Computed values

PtZnGe [F-43m] by r²SCAN, for the best-conducting or the mean polarisation => energy ħω_pl of the lowest plasma resonance (highest-conductivity or mean polarisation) 15.42 eV
CaNiIn2 intermetallic [#63] by r²SCAN, for the best-conducting or the mean polarisation => energy ħω_pl of the lowest plasma resonance (highest-conductivity or mean polarisation) 12.01 eV
mercury tantalum sulfide Hg3TaS2 [#160], wavelength: 633, thickness: 10 by r²SCAN, for the best-conducting or the mean polarisation => energy ħω_pl of the lowest plasma resonance (highest-conductivity or mean polarisation) 12.70 eV
magnesium platinum silver germanide Mg4Pt4Ag2Ge5 [#82], wavelength: 633, thickness: 10 by PBEsol, for the best-conducting or the mean polarisation (remark: above a zero of ε1 at 2.68 eV that is too damped to count) => energy ħω_pl of the lowest plasma resonance (highest-conductivity or mean polarisation) 15.92 eV
RuPtBe2 intermetallic [#225], wavelength: 633, thickness: 10 by PBEsol, for the best-conducting or the mean polarisation => energy ħω_pl of the lowest plasma resonance (highest-conductivity or mean polarisation) 10.92 eV
Po6SrTe2 [#129] by r²SCAN, for the best-conducting or the mean polarisation => energy ħω_pl of the lowest plasma resonance (highest-conductivity or mean polarisation) 4.66 eV
LuYTe6 [Amm2] by r²SCAN+rVV10, for the best-conducting or the mean polarisation => energy ħω_pl of the lowest plasma resonance (highest-conductivity or mean polarisation) 16.79 eV
iodine (I) [#63] by r²SCAN+rVV10, for the best-conducting or the mean polarisation => energy ħω_pl of the lowest plasma resonance (highest-conductivity or mean polarisation) 5.19 eV